β-Li$_{3}$TaO$_{4}$, missing O atom, site 8f at 0.2 0.12 0.37; r2SCAN with HSE06 band edges (remark: further charges may be stable); transition level above valence band (+2/+1) 3.83 eV; transition level below conduction band (+2/+1) 2.38 eV; transition level above valence band (+1/0) 4.70 eV; transition level below conduction band (+1/0) 1.52 eV; transition level above valence band (0/-1) 5.35 eV; transition level below conduction band (0/-1) 0.86 eV
InSiTe (R-3m), Br on Te's site; r2SCAN+rVV10 with HSE06 band edges (remark: further charges may be stable); transition level above valence band (+1/-1) 0.79 eV; transition level below conduction band (+1/-1) 0.11 eV
HfZrO$_{4}$ (Pc, monoclinic), substitutional Mg on the Hf site, an ordered alloy; HSE06 hybrid DFT; transition level above valence band (-1/-2) 1.07 eV; transition level below conduction band (-1/-2) 4.51 eV
baddeleyite-type HfO$_{2}$, substitutional Si on the Hf site next to substitutional Si on the Hf site; HSE06 hybrid DFT; transition level above valence band (+1/0) 0.93 eV; transition level below conduction band (+1/0) 4.76 eV; transition level above valence band (0/-2) 4.80 eV; transition level below conduction band (0/-2) 0.88 eV
monoclinic PtI$_{3}$ (C2/c, monoclinic), substitutional Te on the I site, site 8f at 0.14 0.1 0.12; HSE06 hybrid DFT; transition level above valence band (+1/0) 0.23 eV; transition level below conduction band (+1/0) 0.78 eV; transition level above valence band (0/-1) 0.82 eV; transition level below conduction band (0/-1) 0.18 eV
Al7BN8 (Cm), Be on B's site; HSE06 hybrid DFT (remark: further charges may be stable); transition level above valence band (0/-1) 0.77 eV; transition level below conduction band (0/-1) 4.29 eV
monoclinic C$_{2}$H$_{9}$BKN (P2$_{1}$/c, monoclinic), missing H atom, site 4e at 0.1 0.54 0.23; DD-RSH-CAM (remark: further charges may be stable); transition level above valence band (+1/0) 4.24 eV; transition level below conduction band (+1/0) 3.27 eV; transition level above valence band (0/-1) 6.29 eV; transition level below conduction band (0/-1) 1.22 eV
MgIn2SnAs4 (I-42m), In vacancy; HSE06 hybrid DFT (remark: further charges may be stable); transition level above valence band (+1/0) 0.92 eV; transition level below conduction band (+1/0) 0.00 eV
sinoite (Si$_{2}$N$_{2}$O), missing Si atom; r2SCAN meta-GGA (remark: the host may rearrange around v_Si(-2); v_Si can rearrange into a lower defect); transition level above valence band (0/-2) 1.94 eV
orthorhombic Na$_{2}$LuMoO$_{4}$(PO$_{4}$) (Ibca, orthorhombic), substitutional N on the O site, site 16f at 0.04 0.13 0.77; DD-RSH-CAM (remark: further charges may be stable); transition level above valence band (0/-1) 4.23 eV; transition level below conduction band (0/-1) 3.96 eV
V2O3(SeO4)2 (C2/c), F on O's site, site 8f at 0.15 0.12 0.91; r2SCAN with HSE06 band edges (remark: further charges may be stable); transition level above valence band (+1/0) 2.42 eV; transition level below conduction band (+1/0) 1.31 eV
NaLi3SiO4 (I41/a), Si vacancy; r2SCAN with HSE06 band edges (remark: further charges may be stable); transition level above valence band (-3/-4) 4.54 eV; transition level below conduction band (-3/-4) 1.94 eV